Computed values

crystal	space group	functional	result
LiGaSn	P63mc, hexagonal	GGA-PBE	cell volume 261.1 Å³; number of formula units Z 4; volume per atom 21.76 Å³
AgF2	Cmce	r²SCAN	volume of the conventional unit cell (12 atoms) 167.4 Å³
LiNiGa2	Fm-3m, cubic	r²SCAN	conventional cell volume (Z = 4) 199.0 Å³
Rb2AlGaS4	C2	DFT-LDA	volume of the conventional unit cell 474.0 Å³; number of atoms in the cell 16